crystal & symmetry & theory & remark & total magnetic moment per formula unit [μB] \\
\hline
Pb$_3$TiO$_5$ & P2$_1$ & r²SCANh & - & 0.00 \\
K$_2$WSe$_4$ & Pnma & r²SCAN+rVV10 & - & 0.00 \\
Mg3PdCu & Cmcm & r²SCAN+rVV10 & - & 0.00 \\
Pt$_3$Ni & Pmmm & r²SCAN & - & 2.13 \\
SrY$_2$BeO$_5$ & I4/mcm & r²SCAN & - & 0.00 \\
MgPt & P4/mmm & GGA-PBEsol & - & 0.00 \\
CeMn3B2 & P6/mmm & WC & another spin order may be lower & 3.90 \\
Mn$_3$SSe$_2$ & C2/m & GGA-PBEsol & - & 0.00 \\
Ir$_3$Co$_4$ & R$\bar{3}$m & r²SCAN & other calculations of this phase find no net moment & 8.66 \\
(COS)$_2$(CO$_2$)$_9$ & Pc & r²SCAN+rVV10 & - & 0.00 \\
YFe$_2$Ge$_2$ & I4/mmm & GGA-PBEsol & doubtful: it relaxed to a cell whose proportions differ from the given one's by over 8% & 1.18 \\
BeMnO$_2$ & P4$_1$2$_1$2 & r²SCAN+U & - & 0.00 \\
SrPbFeBiO$_6$ & F$\bar{4}$3m & LDA+SOC & not the ground state; doubtful: the result may owe much to the strain of another method's geometry & 2.92 \\
SrPaMoO$_6$ & P$\bar{3}$1c & r²SCAN & - & 1.00 \\
NiAl$_2$S$_4$ & C2/m & DFT-LDA & - & 0.00 \\
Ti$_6$TlPbN & P4mm & DFT-LDA & - & 0.00 \\
N$_2$S$_4$O$_2$ & P$\bar{1}$ & r²SCAN+rVV10 & - & 0.00 \\
Pb$_3$Ti$_2$O$_7$ & Cmc2$_1$ & HSE06+D3 & - & 0.00 \\
B19 TiAu & - & r²SCAN & other calculations of this phase find no net moment & 1.15 \\
CaSn2P2 & P-3m1 & r²SCAN & - & 0.00 \\
Zn$_2$BeTe$_3$ & Imm2 & HSE & - & 0.00 \\
BaMg$_3$Zn$_2$ & P6/mmm & r²SCAN & - & 0.00 \\
AcHO & P4/nmm & r²SCAN & - & 0.00 \\
Cs$_2$Mo$_3$O$_{10}$ & C2/c & HSE & - & 0.00 \\